Simulation summary

1. AsPV2O8 (Amm2): HSEsol (remark: another spin order may be lower) magnetic moment 4.00 μB/formula unit
2. Zr2SiN4 (No. 227): r2SCANh magnetic moment 0.00 μB/formula unit
3. PdGe (No. 63): r2SCAN magnetic moment 0.00 μB/formula unit
4. full-Heusler Co2MnGa: WC magnetic moment 4.07 μB/formula unit
5. Ti4Cr2Zn3C3 (No. 15): r2SCAN magnetic moment 0.00 μB/formula unit
6. SrMnHf2O6 (No. 63): r2SCAN+U magnetic moment 0.00 μB/formula unit
7. Ba3CuCoVO8 (Cm): r2SCAN magnetic moment 0.00 μB/formula unit
8. BiAsTe3 (No. 12): r2SCAN+rVV10 magnetic moment 0.00 μB/formula unit